Computed values

1. monoclinic HfW15B16 (No. 5): r²SCAN unit cell volume 668.8 Å³, number of formula units Z 2
2. orthorhombic HfSnO4 (No. 18): r²SCAN unit-cell volume (12 atoms) 144.6 Å³
3. orthorhombic TiFe5 (No. 65): r²SCAN (remark: doubtful) unit-cell volume 146.0 Å³, number of atoms in the cell 12
4. orthorhombic SrMg2AuAg (No. 42): PBEsol unit cell volume 473.9 Å³, number of atoms in the cell 20
5. hexagonal RhCo7 (No. 187): HSE06 unit cell volume (8 atoms) 95.39 Å³
6. Ti2CGe MAX phase (No. 194): r²SCAN unit cell volume (Z = 2) 106.6 Å³, volume per atom 13.32 Å³
7. orthorhombic TiCoAl2 (No. 65): rev-vdW-DF2 unit cell volume 109.3 Å³, number of atoms in the cell 8, volume per atom 13.66 Å³
8. monoclinic Na2AlRhO4 (No. 12): r²SCAN cell volume (Z = 2) 161.1 Å³, volume per atom 10.07 Å³
9. monoclinic C5H5CdIN6O (No. 14): r2SCAN+rVV10 volume of the conventional unit cell (76 atoms) 1064 Å³, volume per atom 14.00 Å³
10. Be2Ge (Fm-3m): r²SCAN cell volume 154.0 Å³, number of atoms in the cell 12
11. monoclinic Co3FeNbTe4 (No. 8): r²SCAN conventional cell volume 374.4 Å³, number of atoms in the cell 18
12. tetragonal ThGeTe (No. 139): PBEsol unit cell volume (Z = 4) 315.1 Å³
13. tetragonal AgZn (No. 123): PBE cell volume (Z = 1) 32.25 Å³, volume per atom 16.13 Å³
14. Ca4SiTe2 (I-42d): r2SCAN+rVV10 volume of the conventional unit cell (Z = 4) 805.8 Å³
15. triclinic Hf7TaO16 (No. 1): r2SCAN0 cell volume (24 atoms) 272.6 Å³, volume per atom 11.36 Å³
16. Pt6InP (P4/mmm): PET-MAD-S 1.6 (machine-learned potential) cell volume (Z = 1) 123.4 Å³
17. monoclinic In2Sb2Se3Te3 (No. 10): LDA cell volume (10 atoms) 275.4 Å³
18. trigonal ScNb3C2P2 (No. 156): r²SCAN unit cell volume (8 atoms) 111.8 Å³, volume per atom 13.98 Å³
19. rhombohedral MgZnSnGeO6 (No. 146): RPBE cell volume V (hexagonal axes) 343.6 Å³, number of formula units Z 3
20. triclinic K10Cd2O7 (No. 2): r²SCAN unit cell volume (19 atoms) 411.2 Å³
21. rhombohedral InAl4As2P3 (No. 160): PBEsol unit-cell volume (hexagonal axes) 670.0 Å³, number of atoms in the cell 30
22. cubic WN (tungsten mononitride) (No. 221): MACE-MPA-0 (machine-learned potential) unit cell volume 70.88 Å³, number of atoms in the cell 6
23. cubic SrMnIn3 (No. 221): PBE0-1/3 cell volume 143.3 Å³, number of formula units Z 1, volume per atom 28.65 Å³
24. rhombohedral CaNi(CN)2 (No. 166): r²SCAN unit cell volume (hexagonal axes) 291.6 Å³, number of formula units Z 3, volume per atom 16.20 Å³
25. tetragonal MgRuP (No. 129): r²SCAN cell volume V 93.60 Å³, number of formula units Z 2
26. Ag4SiCSe6 (Pm): SCAN cell volume (12 atoms) 280.2 Å³
27. tetragonal Nb2Mn (No. 139): r²SCAN unit cell volume 93.50 Å³, number of atoms in the cell 6, volume per atom 15.58 Å³
28. orthorhombic Sc2TiN3 (No. 71): r²SCAN conventional cell volume 127.6 Å³, number of atoms in the cell 12
29. YPd2Si2 (I4/mmm): SCAN unit cell volume 167.1 Å³, number of formula units Z 2
30. TiGe (P63/mmc): rSCAN conventional cell volume (Z = 2) 68.91 Å³, volume per atom 17.23 Å³
31. orthorhombic AgCuCoSn (No. 47): HSE06 unit cell volume 59.60 Å³, number of formula units Z 1, volume per atom 14.90 Å³
32. cubic MnCd3Te4 (No. 215): r²SCAN (remark: not the ground state) cell volume V 274.6 Å³, number of atoms in the cell 8